First-principles data

* K2SnTe2S [C2/m, #12]: r²SCAN+rVV10 nearest neighbours (Sn–S) 2.36 Å, nearest neighbours (Sn–Te) 2.69 Å, nearest neighbours (K–S) 3.17 Å
* K3Pd3As2 [R-3m, #166]: r²SCAN+rVV10 electrons per atom (filled shells, As 4p) 4.0, band centre from the Fermi level (filled shells, As 4p) -2.16 eV
* Ca5PoSe4 [I4/m, #87]: r²SCAN shifted to the HSE06 gap with spin–orbit coupling refractive index at long wavelengths 2.33, electronic permittivity 5.43, refractive index at 589 nm 2.48, birefringence at long wavelengths 0.001, birefringence at 589 nm 0.003, onset of direct absorption at 1 per μm 2.86 eV
* IrP2 [P2_1/c, #14], Ir monovacancy: r²SCAN with HSE06 band edges (remark: further charges may be stable) unpaired electrons (charge 0) 1, unpaired electrons (charge -1) 2
* orthorhombic BiGaO3(001)/TiO2(112) (I4_1/amd): r²SCAN+rVV10 with HSE06 band edges valence offset (film less substrate) 1.10 eV, conduction offset (film less substrate) 0.446 eV
* Ti4NiAgAl6 [Imm2, #44], neutral O in an interstitial position, 24 atoms per supercell: r²SCAN+rVV10 density of states within about 0.4 eV of the Fermi level 0.541 states/eV per atom
* (0001)-oriented RuIr2Si2 surface [P-3m1, #164], thickness t = 10.2 Å: r²SCAN+SOC (remark: doubtful: it includes the strain energy of another functional's geometry) surface energy 2.21 J/m²
* C20H14O2S2 [C2/c, #15]: r²SCAN+rVV10 energy of formation -0.06 eV per atom